Computed values

formula; theory; bimolecular recombination coefficient B [10⁻¹⁰ cm³/s]; base-10 logarithm of the direct electron Auger coefficient [cm⁶/s]; energy of the lowest X or L valley above the Γ valley [eV]
GaIn₃Sb₄ (ε = −1.2%); VASP (mBJ); 0.299; -26.03; 0.265